Compound  Space group  Method  Energy of oxygen adsorption with the revised Perdew–Burke–Ernzerhof (RPBE) functional [eV]  ΔE_OH* (RPBE) [eV]  RPBE ΔΔE_ads (O − OH) [eV]
Pt3Tl (0001) surface  P6_3/mmc  RPBE  1.19  1.12  0.07